1. Rb2HgSnSe4 in I-42m, no. 121: PBEsol cell volume V (16 atoms) 478.8 Å³, volume per atom 29.93 Å³
2. ordered Mg0.5Hg0.5Se in Pmn21, no. 31: r²SCAN+rVV10 cell volume (8 atoms) 219.4 Å³
3. cesium chromium trichloride (CsCrCl3) in Pm-3m, no. 221: r²SCAN+rVV10 unit-cell volume (5 atoms) 125.2 Å³
4. 6H-cadmium iodide in P-3m1, no. 164: vdW-DF volume of the conventional unit cell (Z = 3) 367.7 Å³, volume per atom 40.86 Å³
5. Mg2Sb2O7 in C2/m, no. 12: MACE-MPA-0 (machine-learned potential) unit cell volume 311.1 Å³, number of formula units Z 2
6. D019 WIr3 in P63/mmc: optB88-vdW cell volume (Z = 2) 118.5 Å³, volume per atom 14.81 Å³
7. TbMgPd in P-62m, no. 189: r2SCAN volume of the conventional unit cell (Z = 3) 194.5 Å³
8. AgGeF3 in P3: r2SCAN unit cell volume (Z = 15) 1085 Å³
9. ScPt5Sb in P4/mmm, no. 123: HISS cell volume V 119.0 Å³, number of formula units Z 1
10. VNi in I41/amd, no. 141: r2SCAN volume of the conventional unit cell (Z = 4) 95.69 Å³
11. H4MnBi3NS6 in R3, no. 146: PET-OMat-S (machine-learned potential) unit cell volume (hexagonal axes, 45 atoms) 902.6 Å³
12. NaCu2SbSe4 in I-42m, no. 121: HSE06 cell volume (16 atoms) 409.1 Å³
13. TiWO4 in Pc, no. 7: PBEsol cell volume V 119.4 Å³, number of atoms in the cell 12, volume per atom 9.947 Å³
14. Cd3SSeTe in Cm, no. 8: Stillinger-Weber (force field) unit cell volume 687.0 Å³, number of formula units Z 4
15. TaMo2 in Cmcm, no. 63: EAM (force field) cell volume 195.9 Å³, number of formula units Z 4
16. TaWCSi in C2/m, no. 12: SCAN conventional cell volume 205.2 Å³, number of formula units Z 4, volume per atom 12.82 Å³